According to SevenNet-0 (machine-learned potential), AlB2-type ScB₂ (P6/mmm, hexagonal) (-1.5% axial strain in the [0001] direction) has a strain energy per atom of 1.228 meV atom⁻¹ and a uniaxial stress (tension positive) of -2.652 GPa. At the LDA level, SnSi7 (R3) (+1.5% biaxial strain in the (0001) plane) shows a strain energy per atom of 3.967 meV atom⁻¹ and a mean in-plane normal stress in the tension-positive convention of 2.283 GPa. According to LDA, CuAgB₂S₂Se₂ (C2, monoclinic) ((010) biaxial strain, ε = +1.6%) has a strain energy per atom of 3.109 meV atom⁻¹ and a mean in-plane normal stress in the tension-positive convention of 1.928 GPa. According to PBEsol, La2AsPO8 (I-4) (+1% uniaxial strain along [100]) has a strain energy per atom of 0.368 meV atom⁻¹ and a uniaxial stress (tension positive) of 0.980 GPa. At the PET-OMAD-S (machine-learned potential) level, Cd₂Zn₅Te₇ (R3m, rhombohedral) ((0001) biaxial strain, ε = -0.5%) shows a strain energy per atom of 0.381 meV atom⁻¹ and a mean in-plane normal stress in the tension-positive convention of -0.427 GPa. According to optB88-vdW, SiP (P3̄m1, trigonal) ((0001) biaxial strain, ε = +2%) has a strain energy per atom of 9.079 meV atom⁻¹ and a mean in-plane normal stress in the tension-positive convention of 3.369 GPa. According to PET-OMat-S (machine-learned potential), cubic Ti₃Sb ((001) biaxial strain, ε = -2.4%) has a strain energy per atom of 12.04 meV atom⁻¹ and a mean in-plane normal stress in the tension-positive convention of -4.811 GPa. According to MACE-MPA-0 (machine-learned potential), Rb₂Ga₂SiGe (P6̄m2, hexagonal) ((0001) biaxial strain, ε∥ = +3%, ε⊥ = 0) has a strain energy per atom of 15.68 meV atom⁻¹ and a mean in-plane normal stress in the tension-positive convention of 2.481 GPa. According to PBEsol, La₃Y₂LuO₉ (P3m1, trigonal) ((101̄0) biaxial strain, ε∥ = -2.25%, ε⊥ = 0) has a strain energy per atom of 14.54 meV atom⁻¹ and a mean in-plane normal stress in the tension-positive convention of -7.155 GPa. According to PET-OMat-S (machine-learned potential), Hg₂GeSiAs₄ (I4̄, tetragonal) (under uniaxial strain of +2% in the [001] direction, other dimensions fixed) has a strain energy per atom of 2.331 meV atom⁻¹ and a uniaxial stress (tension positive) of 1.433 GPa. At the PET-OMAD-S (machine-learned potential) level, ZnRhSi₂ (P4/nmm, tetragonal) (+4.5% axial strain in the [010] direction) shows a strain energy per atom of 1.732 meV atom⁻¹ and a uniaxial stress (tension positive) of 1.967 GPa. At the PET-MAD-S 1.6 (machine-learned potential) level, VNbWRu₃ (P4mm, tetragonal) ((001) biaxial strain, ε = +1.6%) shows a strain energy per atom of 8.088 meV atom⁻¹ and a mean in-plane normal stress in the tension-positive convention of 5.184 GPa. According to PET-OMat-S (machine-learned potential), Ti₂PSb (P6₃/mmc, hexagonal) (+1% axial strain in the [112̄0] direction) has a strain energy per atom of 0.813 meV atom⁻¹ and a uniaxial stress (tension positive) of 1.403 GPa. At the PBEsol level, α-V₂O₅ (strained +2.25% in shear between [010] and [100]) shows a strain energy per atom of 0.849 meV atom⁻¹ and a shear stress component of 0.955 GPa.